DFT results

Calculations on MgTi8O16 (space group P1) with r2SCAN+U yield a unit cell volume (Z = 1) of 275.8 Å³.
Calculations on wurtzite GaP with DFT-HSE06 yield a volume of the unit cell of 81.72 Å³ and a number of formula units Z of 2.
Calculations on Cd3HgS3Se (space group Amm2, no. 38) with DFT (LDA) yield a unit cell volume of 403.7 Å³, a number of atoms in the cell of 16 and a volume per atom of 25.23 Å³.
With PET-OMAD-S (machine-learned potential), we obtain for Al6P2Sb3As (space group Cm, no. 8) a cell volume of 595.1 Å³ and a number of formula units Z of 2.
Calculations on the lithium silver indium telluride LiAgIn2Te4 (space group I-4, no. 82) with DFT-r2SCAN yield a cell volume V (16 atoms) of 539.3 Å³.
Calculations on the lithium copper manganese sulfide LiCuMnS2 (space group P21/m, no. 11) with DFT-PBE yield a unit cell volume (10 atoms) of 164.4 Å³.
With DFT-r2SCAN, we obtain for hexagonal BaTiO3 (space group P63/mmc) a cell volume V of 396.3 Å³ and a number of formula units Z of 6.
With DFT-r2SCAN, we obtain for fluorite TiO2 a volume of the unit cell (Z = 4) of 110.8 Å³.
With MACE-MPA-0 (machine-learned potential), we obtain for ZrTi2V2N5 (space group I4/mmm) a unit cell volume (20 atoms) of 198.1 Å³.
Calculations on the silver tin arsenide AgSn2As3 (space group Cc, no. 9) with B3LYP yield a cell volume V (Z = 4) of 705.4 Å³.
With r2SCAN+D4, we obtain for W2Si3As3SeS3 (space group P-6, no. 174) a unit cell volume (24 atoms) of 519.1 Å³ and a volume per atom of 21.63 Å³.
Calculations on double perovskite Ca3WO6 with DFT-r2SCAN yield a unit cell volume (Z = 2) of 256.7 Å³.
Calculations on the gallium scandium oxide GaScO3 (space group R-3c, no. 167) with WC yield a unit cell volume (hexagonal axes, Z = 6) of 345.2 Å³.
With DFT (LDA), we obtain for the scandium aluminum oxide ScAlO3 (space group R3c, no. 161) a cell volume (hexagonal axes, 30 atoms) of 281.6 Å³.
Calculations on VSbO3 (space group Pnma, no. 62) with r2SCAN+U yield a volume of the conventional unit cell of 236.0 Å³, a number of atoms in the cell of 20 and a volume per atom of 11.80 Å³.
With DFT-r2SCAN, we obtain for TiNb5Co8Ag2 (space group P2/m) (remark: doubtful) a volume of the unit cell of 223.8 Å³ and a number of atoms in the cell of 16.